Calculated properties

Crystal  Symmetry  Method  Remark  Net moment [μB/formula unit]
orthorhombic AlBa3As3  Cmce, #64  r2SCAN meta-GGA  -  0.00
orthorhombic Co4IrRu  Amm2, #38  DFT (PBEsol)  another spin order may be lower  5.75
tetragonal Pd2YAs2  I4/mmm, #139  r2SCAN meta-GGA  -  0.00
CuGaTeSe  I212121  r2SCAN+rVV10  -  0.00